{"formula": "cubic CoCu₂O₄", "sg": "Fd3̄m", "xc": "r2SCAN+U", "unit cell volume [Å³]": 562.8, "number of atoms in the cell": 56, "volume per atom [Å³]": 10.05}
{"formula": "stannite CdCu₂SiTe₄", "xc": "DFT (r2SCAN)", "cell volume (Z = 2) [Å³]": 448.0}
{"formula": "trigonal AlInN₄Zn₃", "sg": "P3m1", "xc": "DFT (r2SCAN)", "volume of the unit cell [Å³]": 104.1, "number of formula units Z": 1}
{"formula": "Co5Pb", "sg": "Cmmm", "xc": "BEEF-vdW", "unit cell volume [Å³]": 157.3, "number of formula units Z": 2}
{"formula": "Pb2(SeO4)F2", "sg": "C2/c", "xc": "DFT (r2SCAN)", "unit-cell volume [Å³]": 546.5, "number of atoms in the cell": 36}
{"formula": "monoclinic Ge₅SiSn₂", "sg": "C2", "xc": "PBE+D3", "unit cell volume [Å³]": 422.8, "number of atoms in the cell": 16}
{"formula": "perovskite F₃KNi", "sg": "Pm3̄m", "xc": "SevenNet-0 (machine-learned potential)", "cell volume [Å³]": 67.56, "number of atoms in the cell": 5}
{"formula": "hexagonal AlBaPt", "sg": "P6̄m2", "xc": "DFT (r2SCAN)", "cell volume [Å³]": 82.53, "number of atoms in the cell": 3, "volume per atom [Å³]": 27.51}
{"formula": "orthorhombic Al₃GaInPt", "sg": "I2₁2₁2₁", "xc": "MACE-MPA-0 (machine-learned potential)", "unit cell volume (Z = 4) [Å³]": 464.6}
{"formula": "trigonal GeMgO₂", "sg": "P3m1", "xc": "PET-OMat-S (machine-learned potential)", "unit cell volume [Å³]": 191.3, "number of formula units Z": 3}
{"formula": "cubic Cs₂I₆W", "sg": "Fm3̄m", "xc": "DFT (LDA)", "volume of the conventional unit cell [Å³]": 1331, "number of atoms in the cell": 36, "volume per atom [Å³]": 36.97}
{"formula": "Ga4Al3P2As5", "sg": "R3m", "xc": "DFT-PBEsol", "unit cell volume (hexagonal axes, 42 atoms) [Å³]": 926.6}
{"formula": "rhombohedral AsCrF₆", "sg": "R3̄", "xc": "r2SCAN+rVV10", "unit cell volume (hexagonal axes) [Å³]": 297.7, "number of atoms in the cell": 24}
{"formula": "cubic Al₄OsRu₃", "sg": "Im3̄m", "xc": "DFT-PBEsol", "cell volume [Å³]": 212.1, "number of formula units Z": 2, "volume per atom [Å³]": 13.25}
{"formula": "tetragonal Be₂MoN₄Zn", "sg": "I4̄", "xc": "r2SCANh", "cell volume [Å³]": 156.0, "number of atoms in the cell": 16, "volume per atom [Å³]": 9.750}
{"formula": "tetragonal InIr₂Pb", "sg": "P4/mmm", "xc": "DFT (r2SCAN)", "unit cell volume [Å³]": 71.74, "number of formula units Z": 1, "volume per atom [Å³]": 17.94}
{"formula": "tetragonal B₂FeIrSr", "sg": "I4̄m2", "xc": "SevenNet-l3i5 (machine-learned potential)", "volume of the conventional unit cell [Å³]": 156.1, "number of formula units Z": 2}
{"formula": "KAgH3", "sg": "I4/mmm", "xc": "DFT (r2SCAN)", "volume of the unit cell [Å³]": 272.0, "number of atoms in the cell": 20}
{"formula": "monoclinic Au₉Ti", "sg": "C2/m", "xc": "EAM (force field)", "volume of the unit cell (Z = 2) [Å³]": 343.9, "volume per atom [Å³]": 17.20}
{"formula": "CdI2-type I₂Mn", "xc": "DFT (LDA)", "remark": "not the ground state", "cell volume [Å³]": 93.27, "number of atoms in the cell": 3}
{"formula": "V5Mo3", "sg": "P4/mmm", "xc": "r2SCAN+rVV10", "cell volume [Å³]": 111.4, "number of atoms in the cell": 8}
{"formula": "Co4TiSiO8", "sg": "P1", "xc": "PBE+U", "volume of the unit cell (14 atoms) [Å³]": 145.9, "volume per atom [Å³]": 10.42}
{"formula": "tetragonal CuIn₄Mn", "sg": "I422", "xc": "DFT-PBEsol", "remark": "not the ground state", "cell volume (12 atoms) [Å³]": 235.4}
{"formula": "orthorhombic FO₁₃Ru₄Y₄", "sg": "Imm2", "xc": "DFT (r2SCAN)", "conventional cell volume [Å³]": 526.7, "number of formula units Z": 2, "volume per atom [Å³]": 11.97}